Calculations on Pb2SnNbO6 (space group P4/mmm) with GGA-PBEsol yield a unit-cell volume (10 atoms) of 135.8 Å³ and a volume per atom of 13.58 Å³.
Calculations on W₂Ta₁₂TiZr (space group #202) with EAM (force field) yield a cell volume V (64 atoms) of 1191 Å³.
Calculations on α-Fe with EAM (force field) yield a cell volume of 23.54 Å³ and a number of atoms in the cell of 2.
Calculations on Mg2V2IBr7 (space group Cm) with PET-OMat-S+D3(BJ) (machine-learned potential) (remark: not the ground state) yield a volume of the unit cell (24 atoms) of 635.7 Å³.
With r²SCAN, we obtain for NaCdSb (space group P4/nmm) a unit cell volume of 165.0 Å³ and a number of formula units Z of 2.
With vdW-DF2, we obtain for TaSc₄P₄N (space group #71) a volume of the conventional unit cell of 353.1 Å³, a number of atoms in the cell of 20 and a volume per atom of 17.65 Å³.
Calculations on CoK₂O₂ (space group #14) with r²SCAN yield a volume of the unit cell of 375.6 Å³ and a number of atoms in the cell of 20.
Calculations on HfGa₂O₄ (space group #10) with r²SCAN yield a conventional cell volume (Z = 1) of 99.82 Å³ and a volume per atom of 14.26 Å³.
With r²SCAN, we obtain for Cu₂ThSb₂ (space group #164) a conventional cell volume (Z = 1) of 117.9 Å³ and a volume per atom of 23.58 Å³.
With r²SCAN, we obtain for Ni₄Ru₃FeNb₄Mg₄ (space group #215) a volume of the unit cell of 229.5 Å³ and a number of atoms in the cell of 16.
With GGA-PBEsol, we obtain for Cr3Si-type AuV₃ a cell volume (Z = 2) of 111.0 Å³ and a volume per atom of 13.87 Å³.
With r²SCAN, we obtain for CdRu₃SiGe (space group #139) a unit cell volume (24 atoms) of 338.9 Å³.
With GGA-PBEsol, we obtain for La2Ga2In2O (space group I4/mmm) a unit cell volume (Z = 2) of 331.0 Å³.
With rigid-ion Morse (force field), we obtain for Zn₇MgO₈ (space group #225) a cell volume V (64 atoms) of 583.1 Å³.
With r²SCAN, we obtain for Cu₂BaKP₂ (space group #164) a volume of the conventional unit cell of 137.8 Å³, a number of atoms in the cell of 6 and a volume per atom of 22.96 Å³.
With r²SCAN, we obtain for spinel CuRh2S4 (space group Fd-3m) a conventional cell volume of 942.5 Å³ and a number of atoms in the cell of 56.